Calculated properties

We ran r2SCAN+rVV10 on Li1 N1 Sr1 (P4_2/mmc) and found that its volume of the conventional unit cell (6 atoms) is 107.0 Å³.

When La5 O12 Ta2 (C2/m) is calculated with DFT-PBEsol, the volume of the conventional unit cell (Z = 2) is 580.0 Å³.

When V3Mn3Sn2 (P-6m2) is calculated with PET-OMat-S (machine-learned potential), the volume of the conventional unit cell is 116.3 Å³, the number of formula units Z is 1 and the volume per atom is 14.53 Å³.

We ran DFT-r2SCAN on NiGe (P63/mmc) and found that its volume of the conventional unit cell is 55.04 Å³, its number of formula units Z is 2 and its volume per atom is 13.76 Å³.

When BaMn2As2 (I4/mmm) is calculated with BLYP, the volume of the conventional unit cell (10 atoms) is 240.2 Å³ and the volume per atom is 24.02 Å³.

When ordered CsBr0.25Cl0.75 (Cmmm) is calculated with r2SCAN+rVV10, the volume of the conventional unit cell is 685.9 Å³ and the number of atoms in the cell is 16.

We ran PET-MAD-S 1.6 (machine-learned potential) on Y3PdAg2 (P4/mmm) and found that its volume of the conventional unit cell is 138.6 Å³ and its number of formula units Z is 1.

We ran HISS on PtPd2Zn (Pmmm) (remark: doubtful: it relaxed to a cell whose proportions differ from the given one's by over 8%) and found that its volume of the conventional unit cell (4 atoms) is 58.44 Å³.

When Ca1 Mg14 Zr1 (P4/mmm) is calculated with DFT-r2SCAN, the volume of the conventional unit cell is 372.5 Å³ and the number of atoms in the cell is 16.

We ran DFT (LDA) on beta-Ta2H and found that its volume of the conventional unit cell is 74.39 Å³ and its number of formula units Z is 2.

We ran r2SCAN+rVV10 on Ac1 Ag1 O2 (R-3m) and found that its volume of the conventional unit cell (hexagonal axes, Z = 3) is 251.8 Å³ and its volume per atom is 20.98 Å³.

We ran PET-MAD-S 1.6 (machine-learned potential) on antifluorite K2Po and found that its volume of the conventional unit cell is 576.1 Å³ and its number of formula units Z is 4.